TlLa₂Cl₇ (R3, No. 146) by HSE06 hybrid DFT → cell volume (hexagonal axes, Z = 3) 1038 Å³
AgTe (F4̄3m, No. 216) by DFT (PBE) → unit-cell volume (8 atoms) 253.9 Å³
SbGaPAs (R3m, No. 160) by DFT (PBE) → volume of the unit cell (hexagonal axes, Z = 3) 341.8 Å³, volume per atom 28.49 Å³
IrNiAg₃Ru₂ (Cm, No. 8) by HSE06 hybrid DFT → unit cell volume (14 atoms) 216.3 Å³
BaSrIr (R3̄m, No. 166) by vdW-DF-cx → volume of the unit cell (hexagonal axes) 567.4 Å³, number of formula units Z 6
AlTaO4 (I41/a) by DFT (PBE) → unit cell volume (24 atoms) 236.1 Å³
Rb2Pu3AsO12 (P1) by r2SCAN meta-GGA → unit cell volume 311.6 Å³, number of atoms in the cell 18
cubic antiperovskite K₃OI by r2SCAN+rVV10 → conventional cell volume 144.8 Å³, number of formula units Z 1, volume per atom 28.95 Å³
Co₃Ni₇ (C2/m, No. 12) by r2SCAN meta-GGA → volume of the conventional unit cell 212.0 Å³, number of atoms in the cell 20
ZrAu₂CuZn₂ (C2/m, No. 12) by DFT (PBEsol) → unit cell volume 192.4 Å³, number of atoms in the cell 12, volume per atom 16.03 Å³
GaBNP (P6̄m2, No. 187) by DFT-LDA → volume of the conventional unit cell (4 atoms) 60.45 Å³, volume per atom 15.11 Å³
Cs₂ClBr (R3̄m, No. 166) by DFT (PBE) → unit cell volume (hexagonal axes) 578.8 Å³, number of formula units Z 3